Computed values

Task: estimate the r2SCAN+rVV10 shifted to the HSE06 gap result for GaTa4Te6Se2 (Imm2).
Answer: long-wavelength refractive index 3.78, ε_inf 14.3, n(589 nm) 3.37, birefringence Δn at long wavelengths 0.164, birefringence Δn at 589 nm 0.602 and direct absorption edge (α = 1 μm⁻¹) 1.04 eV

Q: What does r2SCAN shifted to the HSE06 gap give for Fr2ScInF6 (Fm-3m, #225)?
A: The long-wavelength refractive index is 1.69, the ε_inf is 2.87, the n(589 nm) is 1.73, the Abbe number (ν_d) is 30, the direct absorption edge (α = 1 μm⁻¹) is 5.29 eV and the computed onset energy in excess of the band gap E_g is 0.26 eV.

Task: estimate the r2SCAN shifted to the HSE06 gap result for K2AgAuH6 (I4/mmm, #139).
Answer: long-wavelength refractive index 2.37, ε_inf 5.60, n(589 nm) 2.81, birefringence Δn at long wavelengths 0.412, birefringence Δn at 589 nm 0.821 and direct absorption edge (α = 1 μm⁻¹) 2.31 eV

Task: estimate the r2SCAN+U shifted to the HSE06 gap result for BaCo2(PO4)2 (P-3).
Answer: long-wavelength refractive index 1.61, ε_inf 2.61, n(589 nm) 1.63, birefringence Δn at long wavelengths 0.013, birefringence Δn at 589 nm 0.014 and Abbe number (ν_d) 55

Q: What does r2SCAN shifted to the HSE06 gap give for SrSn2F11 (Cmmm, #65)?
A: The long-wavelength refractive index is 1.39, the ε_inf is 1.92, the n(589 nm) is 1.39, the birefringence Δn at long wavelengths is 0.055, the birefringence Δn at 589 nm is 0.062 and the Abbe number (ν_d) is 65.

Q: What does r2SCAN shifted to the HSE06 gap give for BaAgAlF6 (P312, #149)?
A: The long-wavelength refractive index is 1.46, the ε_inf is 2.14, the n(589 nm) is 1.47, the birefringence Δn at long wavelengths is 0.006, the birefringence Δn at 589 nm is 0.006 and the Abbe number (ν_d) is 83.

Task: estimate the r2SCAN+rVV10 shifted to the HSE06 gap result for CeTbAgS4 (Imma).
Answer: long-wavelength refractive index 2.60, ε_inf 6.77, n(589 nm) 3.14, birefringence Δn at long wavelengths 0.064, birefringence Δn at 589 nm 0.094 and direct absorption edge (α = 1 μm⁻¹) 2.16 eV

Task: estimate the r2SCAN shifted to the HSE06 gap result for ThPu2O6 (P-3m1, #164).
Answer: long-wavelength refractive index 2.23, ε_inf 4.97, n(589 nm) 2.32, birefringence Δn at long wavelengths 0.123, birefringence Δn at 589 nm 0.175 and direct absorption edge (α = 1 μm⁻¹) 2.96 eV

Task: estimate the r2SCAN+U shifted to the HSE06 gap result for Sr2FeSbO6 (P-1, #2).
Answer: long-wavelength refractive index 2.02, ε_inf 4.08, n(589 nm) 2.08, birefringence Δn at long wavelengths 0.018, birefringence Δn at 589 nm 0.020 and Abbe number (ν_d) 22

Q: What does r2SCAN+rVV10 shifted to the HSE06 gap give for Ba2SnS4 (P21/c, #14)?
A: The long-wavelength refractive index is 2.25, the ε_inf is 5.08, the n(589 nm) is 2.37, the birefringence Δn at long wavelengths is 0.028, the birefringence Δn at 589 nm is 0.032 and the Abbe number (ν_d) is 14.

Task: estimate the r2SCAN shifted to the HSE06 gap result for RbPb2F5 (Immm, #71).
Answer: long-wavelength refractive index 1.73, ε_inf 2.99, n(589 nm) 1.76, birefringence Δn at long wavelengths 0.025, birefringence Δn at 589 nm 0.029 and Abbe number (ν_d) 33

Q: What does r2SCAN+U shifted to the HSE06 gap give for LiMnInCl6 (P42nm, #102)?
A: The long-wavelength refractive index is 1.83, the ε_inf is 3.34, the n(589 nm) is 1.87, the birefringence Δn at long wavelengths is 0.026, the birefringence Δn at 589 nm is 0.025 and the Abbe number (ν_d) is 31.